Simulation summary

LDA run on Zr4S2Te5Se (space group P1) (remark: doubtful: it includes the strain energy of another functional's geometry) finished: ΔHf = -1.12 eV/atom
r2SCAN run on Ba4Mg3Ag (space group P4/mmm) finished: ΔHf = -0.09 eV/atom
r2SCAN run on SrCa5Mg4 (space group P4/mmm) finished: ΔHf = -0.06 eV/atom
r2SCAN run on Pd3AgAu4 (space group I4/mmm) finished: ΔHf = -0.12 eV/atom
r2SCAN+U run on Ba2MnZrO6 (space group Fm-3m) finished: ΔHf = -3.09 eV/atom
PBEsol run on Sc3HfTi2P6 (space group C2/m) finished: ΔHf = -1.40 eV/atom
r2SCAN run on Sr2In2O5 (space group C2/m) finished: ΔHf = -2.32 eV/atom
r2SCAN+U run on Ag2NiO2 (space group R-3m) finished: ΔHf = -0.58 eV/atom
r2SCAN+U run on PbScPuO6 (space group P-31c) finished: ΔHf = -2.50 eV/atom
PBEsol run on HfZr2N (space group Cmc21) finished: ΔHf = -1.05 eV/atom
r2SCAN run on CuGaSn2O6 (space group R3) finished: ΔHf = -1.55 eV/atom
SG4 run on Hf2Zr2Se7Te (space group Pm) (remark: doubtful: it includes the strain energy of another functional's geometry) finished: ΔHf = -1.26 eV/atom
r2SCAN+rVV10 run on Be3GeP2Te2 (space group P-4m2) finished: ΔHf = -0.37 eV/atom
OFR2 run on Tl2CuCl2Br2 (space group I4/mmm) (remark: doubtful: it includes the strain energy of another functional's geometry) finished: ΔHf = -0.86 eV/atom
r2SCAN run on zirconium germanate (space group Cmmm) finished: ΔHf = -2.66 eV/atom
r2SCAN run on YPtIn5 (space group P4/mmm) finished: ΔHf = -0.55 eV/atom